Computed values

compound; symmetry; theory; remark; result
Zn2PtAg intermetallic; P4/mmm, no. 123; SCAN+rVV10; -; "cell volume V 57.17 Å³; number of formula units Z 1"
Li3Ni2 intermetallic; I41/amd, no. 141; DFT (r2SCAN); -; "cell volume V (20 atoms) 274.8 Å³; volume per atom 13.74 Å³"
CsNaMg2P2; P4mm; DFT-PBEsol; -; "cell volume V 157.9 Å³; number of formula units Z 1; volume per atom 26.31 Å³"
aluminum strontium vanadium oxide (AlSr2VO6); P4/mmm, no. 123; DFT-PBE; -; cell volume V (10 atoms) 113.6 Å³
lutetium nickel silicide (LuNiSi3); Cmmm, no. 65; revPBE+D3; -; "cell volume V (Z = 4) 301.2 Å³; volume per atom 15.06 Å³"
Co2TaAl intermetallic; P4/mmm, no. 123; DFT (r2SCAN); -; "cell volume V (Z = 1) 52.52 Å³; volume per atom 13.13 Å³"
MgLiSCl; P4/mmm, no. 123; DFT (r2SCAN); -; cell volume V (4 atoms) 69.00 Å³
nickel manganese sulfide (NiMn2S4); Fd-3m, no. 227; DFT (r2SCAN); -; "cell volume V 943.6 Å³; number of formula units Z 8"
molybdenum ruthenium iridium silicide (MoRuIrSi3); Pmm2, no. 25; DFT (r2SCAN); -; "cell volume V (Z = 1) 94.75 Å³; volume per atom 15.79 Å³"
PdTe (palladium monotelluride); P42/m, no. 84; PET-OMat-S (machine-learned potential); -; "cell volume V 397.8 Å³; number of formula units Z 8; volume per atom 24.87 Å³"
beryllium aluminum selenide (BeAl2Se4); I-4, no. 82; r2SCAN+rVV10; -; "cell volume V 309.3 Å³; number of atoms in the cell 14; volume per atom 22.09 Å³"
sodium magnesium arsenide (NaMgAs); P4/nmm, no. 129; DFT (r2SCAN); -; "cell volume V 136.4 Å³; number of atoms in the cell 6"
titanium niobium nitride (TiNb2N3); Immm, no. 71; DFT (r2SCAN); -; "cell volume V 123.9 Å³; number of atoms in the cell 12"
Mg2AsN3; Cc, no. 9; DFT (r2SCAN); -; "cell volume V 284.6 Å³; number of atoms in the cell 24; volume per atom 11.86 Å³"
Mn8FeCoGa2 intermetallic; P-1, no. 2; DFT-PBEsol; doubtful; "cell volume V 133.9 Å³; number of atoms in the cell 12"
BaTiF6 (barium fluorotitanate); R-3m, no. 166; r2SCAN+U+rVV10; -; cell volume V (hexagonal axes, Z = 3) 337.2 Å³
Y8GeAs3Se4; R-3m, no. 166; DFT (r2SCAN); -; cell volume V (hexagonal axes, Z = 3) 1177 Å³
scandium ruthenium palladium carbide (Sc2Ru3Pd3C2); P-4m2, no. 115; DFT (r2SCAN); -; cell volume V (Z = 1) 138.3 Å³
Zn6S5Se; P31m, no. 157; Stillinger-Weber (force field); -; "cell volume V 245.5 Å³; number of formula units Z 1; volume per atom 20.46 Å³"
YCsTe3O8; R-3, no. 148; SCAN; -; "cell volume V (hexagonal axes) 1351 Å³; number of atoms in the cell 78; volume per atom 17.32 Å³"
BiMg2AsO6; Cmcm, no. 63; DFT-PBEsol; -; "cell volume V 524.8 Å³; number of atoms in the cell 40"
iron chromium sulfide (FeCrS3); C2/m, no. 12; DFT (r2SCAN); -; "cell volume V 369.8 Å³; number of formula units Z 4; volume per atom 18.49 Å³"
tungsten iron boride (WFeB4); P-6m2, no. 187; DFT (r2SCAN); -; "cell volume V 52.38 Å³; number of atoms in the cell 6"
magnesium zinc chloride (MgZnCl4); P-1, no. 2; PBE+D3(BJ); -; "cell volume V 129.8 Å³; number of formula units Z 1"
GeSi4; Cm, no. 8; Tersoff (force field); -; "cell volume V (20 atoms) 410.3 Å³; volume per atom 20.52 Å³"
Li2KSbS4; I-42m, no. 121; PET-OMat-S (machine-learned potential); -; "cell volume V 396.2 Å³; number of atoms in the cell 16; volume per atom 24.76 Å³"
bismuth indium gallium oxide (BiIn7Ga24O48); Cm, no. 8; B3LYP; -; "cell volume V 1981 Å³; number of formula units Z 2; volume per atom 12.38 Å³"
GaAl4As2Sb3; Cm, no. 8; PET-MAD-S 1.6 (machine-learned potential); -; "cell volume V 533.3 Å³; number of formula units Z 2"
garnet-type La3Sc2Ga3O12; -; DFT (r2SCAN); -; "cell volume V 2126 Å³; number of formula units Z 8"
titanium hafnium oxide (TiHf3O8); Cmmm, no. 65; DFT-PBEsol; -; "cell volume V 284.0 Å³; number of formula units Z 2"
Zr2N2ClBr; Pmm2, no. 25; PET-OMat-S+D3(BJ) (machine-learned potential); -; cell volume V (6 atoms) 122.5 Å³
Ir2Tl5 intermetallic; C2/c, no. 15; hybrid DFT (HSE06); -; "cell volume V 653.0 Å³; number of atoms in the cell 28"